DFT results

Within r2SCAN+U, C-type CrP3O9 in Cc is found to have a magnetic moment of 3.00 μB per formula unit. Within r²SCAN, MnPtNi<sub>2</sub> in Pmmm (remark: doubtful) is found to have a magnetic moment of 0.00 μB per formula unit. Within GGA-PBEsol, MnFe2Pd3 in P4/mmm (remark: not the ground state) is found to have a magnetic moment of 10.65 μB per formula unit. Within r2SCAN+rVV10, RaSr2Br6 in P-3m1 is found to have a magnetic moment of 0.00 μB per formula unit. Within HSE, LaTaO4 in Cmc21 is found to have a magnetic moment of 0.00 μB per formula unit. Within r2SCAN+rVV10, CdZn4Se5 in I-4 is found to have a magnetic moment of 0.00 μB per formula unit. Sc4Si3 in I-43d was studied in r²SCAN, where its magnetic moment equals 0.00 μB per formula unit. NiCo<sub>3</sub>AgNb in R3m was studied in GGA-PBEsol (remark: another spin order may be lower), where its magnetic moment equals 2.30 μB per formula unit. Within r²SCAN, SnHf<sub>3</sub>N in Cmcm is found to have a magnetic moment of 0.00 μB per formula unit. SrGd2BeO5 in Pnma was studied in r²SCAN (remark: the magnetic order is undecided), where its magnetic moment equals 0.00 μB per formula unit. Within GGA-PBE, NaZnZr2F11 in C2/m is found to have a magnetic moment of 0.00 μB per formula unit. Cu<sub>2</sub>PdCo<sub>3</sub> in P3m1 was studied in GGA-PBE (remark: another spin order may be lower), where its magnetic moment equals 5.35 μB per formula unit. Within GGA-PBEsol, VKCsF<sub>2</sub>Br<sub>4</sub> in I-4m2 (remark: another spin order may be lower) is found to have a magnetic moment of 1.00 μB per formula unit. Within r2SCAN+SOC, Cr₂GdGe₂ in I4/mmm is found to have a magnetic moment of 7.03 μB per formula unit. Within r²SCAN, Al<sub>7</sub>YLaNaC<sub>7</sub> in P3m1 is found to have a magnetic moment of 0.00 μB per formula unit. Within MS0, SnCo<sub>2</sub>U<sub>2</sub> in P4/mbm (remark: doubtful) is found to have a magnetic moment of 1.47 μB per formula unit. Ce<sub>3</sub>Na<sub>5</sub>Se<sub>8</sub> in R-3m was studied in r2SCAN+rVV10, where its magnetic moment equals 1.00 μB per formula unit. Within r2SCAN+rVV10, W<sub>3</sub>Ta<sub>2</sub>Ge<sub>2</sub>Si<sub>8</sub> in C2 is found to have a magnetic moment of 0.00 μB per formula unit. Within r2SCAN+U, Cu<sub>3</sub>LiCs<sub>2</sub>F<sub>12</sub> in R-3m is found to have a magnetic moment of 0.00 μB per formula unit. rubidium tetrachloromanganate(II) (Rb<sub>2</sub>MnCl<sub>4</sub>) in I4/mmm was studied in DD-r2SCANH (remark: not the ground state), where its magnetic moment equals 5.00 μB per formula unit. Within HSEsol, MnLaSi in P4/nmm is found to have a magnetic moment of 3.31 μB per formula unit. Within HSE, PdCs<sub>2</sub>As<sub>2</sub> in Cmcm is found to have a magnetic moment of 0.00 μB per formula unit. Within r2SCAN+rVV10, Na2Ti5B12 in R-3m is found to have a magnetic moment of 0.00 μB per formula unit. Within r2SCAN+U, LiMgCrO4 in Cmcm is found to have a magnetic moment of 0.00 μB per formula unit. Within r²SCAN, La2Fe2O3S2 in I4/mmm is found to have a magnetic moment of 0.00 μB per formula unit. Within r²SCAN, MnP-type IrSi in Pnma is found to have a magnetic moment of 0.00 μB per formula unit. CuSiO<sub>3</sub>·H<sub>2</sub>O dioptase was studied in BEEF-vdW (remark: in its own antiferromagnetic order), where its magnetic moment equals 0.00 μB per formula unit. Within r2SCAN+rVV10, RbCuIrCl6 in C2 is found to have a magnetic moment of 1.00 μB per formula unit. TaK<sub>3</sub>Te<sub>2</sub>Se<sub>2</sub> in Pnma was studied in r²SCAN, where its magnetic moment equals 0.00 μB per formula unit. Within r2SCAN+rVV10, Pb4Sn11TaTe16 in Cm is found to have a magnetic moment of 3.00 μB per formula unit. GaNaK<sub>2</sub>P<sub>2</sub> in Ibam was studied in r2SCAN+rVV10, where its magnetic moment equals 0.00 μB per formula unit. Within HSE, Sc<sub>2</sub>Ga<sub>3</sub>O<sub>7</sub>H<sub>2</sub> in P2/m is found to have a magnetic moment of 0.00 μB per formula unit.